DFT results

Task: estimate the DFT (r2SCAN) result for CaMn4Sn6 (#121).
Answer: E above hull 107 meV per atom, cohesive energy 3.22 eV per atom, total density of states (TDOS) at EF 0.46 per eV per atom, bare Sommerfeld coefficient 11.9 mJ/(mol K²), density ρ 6.60 g/cm^3 and formation energy per atom including spin-orbit coupling -0.079 eV per atom

Task: estimate the DFT (r2SCAN) result for Ag5AuZn4 (C2/m).
Answer: E above hull 88 meV per atom, cohesive energy 2.36 eV per atom, total density of states (TDOS) at EF 0.25 per eV per atom, bare Sommerfeld coefficient 5.8 mJ/(mol K²), density ρ 9.94 g/cm^3 and formation energy per atom including spin-orbit coupling -0.001 eV per atom

Task: estimate the DFT (r2SCAN) result for V4MoRu3 (#47).
Answer: E above hull 8 meV per atom, cohesive energy 5.71 eV per atom, total density of states (TDOS) at EF 0.90 per eV per atom, bare Sommerfeld coefficient 17.04 mJ/(mol K²) and density ρ 9.21 g/cm^3

Task: estimate the DFT (r2SCAN) result for Y2Rh5ZnGe2 (#127).
Answer: E above hull 40 meV per atom, cohesive energy 5.26 eV per atom, total density of states (TDOS) at EF 0.18 per eV per atom, bare Sommerfeld coefficient 4.3 mJ/(mol K²) and density ρ 9.09 g/cm^3

Q: What does DFT (r2SCAN) give for YbTi2Al20 (#227)?
A: The E above hull is 0.0 meV per atom, the cohesive energy is 3.85 eV per atom, the total density of states (TDOS) at EF is 0.35 per eV per atom, the bare Sommerfeld coefficient is 18.9 mJ/(mol K²), the density ρ is 3.48 g/cm^3 and the formation energy per atom including spin-orbit coupling is -0.235 eV per atom.

Q: What does DFT (r2SCAN) give for ZrRhZn2 (#59)?
A: The E above hull is 36 meV per atom, the cohesive energy is 4.07 eV per atom, the total density of states (TDOS) at EF is 0.40 per eV per atom, the bare Sommerfeld coefficient is 3.76 mJ/(mol K²) and the density ρ is 8.63 g/cm^3.

Task: estimate the DFT (r2SCAN) result for CrMn3As4 (P2/m).
Answer: E above hull 6 meV per atom, cohesive energy 3.52 eV per atom, total density of states (TDOS) at EF 0.42 per eV per atom, bare Sommerfeld coefficient 7.92 mJ/(mol K²) and density ρ 6.16 g/cm^3

Task: estimate the DFT (r2SCAN) result for Ba3Sr8Ca (#162).
Answer: E above hull 12 meV per atom, cohesive energy 1.88 eV per atom, total density of states (TDOS) at EF 1.09 per eV per atom, bare Sommerfeld coefficient 30.7 mJ/(mol K²) and density ρ 2.75 g/cm^3

Q: What does DFT (r2SCAN) give for Ag6S2F3 (#2)?
A: The E above hull is 44 meV per atom, the cohesive energy is 3.01 eV per atom, the total density of states (TDOS) at EF is 0.35 per eV per atom, the bare Sommerfeld coefficient is 9.0 mJ/(mol K²) and the density ρ is 6.74 g/cm^3.

Task: estimate the DFT (r2SCAN) result for TiZn3Ga3 (#166).
Answer: E above hull 19 meV per atom, cohesive energy 2.73 eV per atom, total density of states (TDOS) at EF 0.30 per eV per atom, bare Sommerfeld coefficient 4.90 mJ/(mol K²) and density ρ 6.53 g/cm^3

Q: What does r2SCAN+rVV10 give for Pb2EuS3 (P-3m1)?
A: The E above hull is 15 meV per atom, the cohesive energy is 4.24 eV per atom, the total density of states (TDOS) at EF is 0.06 per eV per atom, the bare Sommerfeld coefficient is 0.84 mJ/(mol K²), the density ρ is 7.03 g/cm^3 and the formation energy per atom including spin-orbit coupling is -1.185 eV per atom.

Experiment gives TbAl3 (hexagonal) a density of 5.124 g/cm³ (X-ray density).
Q: What does DFT (r2SCAN) give for TbAl3 (terbium trialuminide) (#166)?
A: The E above hull is 8 meV per atom, the total density of states (TDOS) at EF is 0.31 per eV per atom, the bare Sommerfeld coefficient is 2.88 mJ/(mol K²) and the density ρ is 5.13 g/cm^3.

Q: What does r2SCAN+rVV10 give for NTe2O7 (#62)?
A: The E above hull is 185 meV per atom, the cohesive energy is 3.64 eV per atom, the total density of states (TDOS) at EF is 0.21 per eV per atom, the bare Sommerfeld coefficient is 4.9 mJ/(mol K²), the density ρ is 4.39 g/cm^3 and the formation energy per atom including spin-orbit coupling is -0.652 eV per atom.

Task: estimate the r2SCAN+rVV10 result for Ra4AsBr4 (C2/m).
Answer: E above hull 92 meV per atom, cohesive energy 3.69 eV per atom, total density of states (TDOS) at EF 0.42 per eV per atom, bare Sommerfeld coefficient 8.82 mJ/(mol K²), density ρ 5.43 g/cm^3 and formation energy per atom including spin-orbit coupling -1.940 eV per atom

Q: What does DFT (r2SCAN) give for Ba6PdAgAu2 (R3)?
A: The E above hull is 35 meV per atom, the cohesive energy is 3.09 eV per atom, the total density of states (TDOS) at EF is 0.65 per eV per atom, the bare Sommerfeld coefficient is 15.3 mJ/(mol K²), the density ρ is 5.43 g/cm^3 and the formation energy per atom including spin-orbit coupling is -0.478 eV per atom.

Task: estimate the DFT (r2SCAN) result for Zr6CP2 (#12).
Answer: E above hull 30 meV per atom, cohesive energy 6.43 eV per atom, total density of states (TDOS) at EF 0.65 per eV per atom, bare Sommerfeld coefficient 13.68 mJ/(mol K²) and density ρ 6.30 g/cm^3

Q: What does DFT (r2SCAN) give for BaMnRhAs2 (I-4m2)?
A: The E above hull is 79 meV per atom, the cohesive energy is 4.18 eV per atom, the total density of states (TDOS) at EF is 0.46 per eV per atom, the bare Sommerfeld coefficient is 5.45 mJ/(mol K²) and the density ρ is 6.78 g/cm^3.

Task: estimate the DFT (r2SCAN) result for Sr3PtAu (Cmmm).
Answer: E above hull 104 meV per atom, cohesive energy 3.55 eV per atom, total density of states (TDOS) at EF 0.38 per eV per atom, bare Sommerfeld coefficient 4.50 mJ/(mol K²), density ρ 6.39 g/cm^3 and formation energy per atom including spin-orbit coupling -0.618 eV per atom

Task: estimate the r2SCAN+rVV10 result for Y3ScTe4 (#65).
Answer: E above hull 54 meV per atom, cohesive energy 4.88 eV per atom, total density of states (TDOS) at EF 0.66 per eV per atom, bare Sommerfeld coefficient 12.40 mJ/(mol K²), density ρ 6.09 g/cm^3 and formation energy per atom including spin-orbit coupling -1.461 eV per atom

Q: What does DFT (r2SCAN) give for MoNi7 (#187)?
A: The E above hull is 86 meV per atom, the cohesive energy is 4.72 eV per atom, the total density of states (TDOS) at EF is 0.93 per eV per atom, the bare Sommerfeld coefficient is 17.52 mJ/(mol K²) and the density ρ is 9.54 g/cm^3.

Q: What does DFT (r2SCAN) give for ZrTiCoIr (#216)?
A: The E above hull is 48 meV per atom, the cohesive energy is 6.20 eV per atom, the total density of states (TDOS) at EF is 0.60 per eV per atom, the bare Sommerfeld coefficient is 5.68 mJ/(mol K²), the density ρ is 10.22 g/cm^3 and the formation energy per atom including spin-orbit coupling is -0.645 eV per atom.

Task: estimate the DFT (r2SCAN) result for Y2Zn2Te (#187).
Answer: E above hull 0.0 meV per atom, cohesive energy 3.59 eV per atom, total density of states (TDOS) at EF 0.58 per eV per atom, bare Sommerfeld coefficient 6.80 mJ/(mol K²), density ρ 5.94 g/cm^3 and formation energy per atom including spin-orbit coupling -0.899 eV per atom

Q: What does r2SCAN+rVV10 give for SrFeP (#129)?
A: The E above hull is 136 meV per atom, the cohesive energy is 4.21 eV per atom, the total density of states (TDOS) at EF is 0.46 per eV per atom, the bare Sommerfeld coefficient is 3.27 mJ/(mol K²) and the density ρ is 4.27 g/cm^3.

Task: estimate the DFT (r2SCAN) result for Y2Mo4Ga3C3 (#15).
Answer: E above hull 0.0 meV per atom, cohesive energy 5.62 eV per atom, total density of states (TDOS) at EF 0.42 per eV per atom, bare Sommerfeld coefficient 11.8 mJ/(mol K²) and density ρ 7.53 g/cm^3

Q: What does DFT (r2SCAN) give for MgRuRh6 (#123)?
A: The E above hull is 28 meV per atom, the cohesive energy is 5.20 eV per atom, the total density of states (TDOS) at EF is 0.86 per eV per atom, the bare Sommerfeld coefficient is 16.24 mJ/(mol K²) and the density ρ is 11.07 g/cm^3.

Q: What does DFT (r2SCAN) give for Hf2Mn (#12)?
A: The E above hull is 86 meV per atom, the cohesive energy is 5.33 eV per atom, the total density of states (TDOS) at EF is 0.72 per eV per atom, the bare Sommerfeld coefficient is 5.07 mJ/(mol K²), the density ρ is 11.54 g/cm^3 and the formation energy per atom including spin-orbit coupling is -0.015 eV per atom.

Q: What does DFT (r2SCAN) give for Ti3Fe4Al (P4/mmm)?
A: The E above hull is 68 meV per atom, the cohesive energy is 4.76 eV per atom, the total density of states (TDOS) at EF is 0.35 per eV per atom, the bare Sommerfeld coefficient is 6.56 mJ/(mol K²) and the density ρ is 6.62 g/cm^3.

Q: What does DFT (r2SCAN) give for LaIrSiN (#129)?
A: The E above hull is 0.0 meV per atom, the cohesive energy is 6.54 eV per atom, the total density of states (TDOS) at EF is 0.26 per eV per atom, the bare Sommerfeld coefficient is 2.48 mJ/(mol K²), the density ρ is 9.35 g/cm^3 and the formation energy per atom including spin-orbit coupling is -1.403 eV per atom.

Q: What does DFT (r2SCAN) give for MgHf (#164)?
A: The E above hull is 45 meV per atom, the cohesive energy is 4.00 eV per atom, the total density of states (TDOS) at EF is 0.54 per eV per atom, the bare Sommerfeld coefficient is 2.54 mJ/(mol K²), the density ρ is 7.44 g/cm^3 and the formation energy per atom including spin-orbit coupling is 0.036 eV per atom.

Q: What does DFT (r2SCAN) give for Sr5Ag4Zn (#123)?
A: The E above hull is 58 meV per atom, the cohesive energy is 2.41 eV per atom, the total density of states (TDOS) at EF is 0.82 per eV per atom, the bare Sommerfeld coefficient is 19.2 mJ/(mol K²) and the density ρ is 5.26 g/cm^3.

Task: estimate the DFT (r2SCAN) result for RhPtZn2 (#123).
Answer: E above hull 18 meV per atom, cohesive energy 4.08 eV per atom, total density of states (TDOS) at EF 0.25 per eV per atom, bare Sommerfeld coefficient 2.40 mJ/(mol K²), density ρ 13.04 g/cm^3 and formation energy per atom including spin-orbit coupling -0.545 eV per atom

Q: What does DFT (r2SCAN) give for WFe2Pt (I-4m2)?
A: The E above hull is 166 meV per atom, the cohesive energy is 5.77 eV per atom, the total density of states (TDOS) at EF is 0.57 per eV per atom, the bare Sommerfeld coefficient is 5.40 mJ/(mol K²), the density ρ is 15.1 g/cm^3 and the formation energy per atom including spin-orbit coupling is -0.018 eV per atom.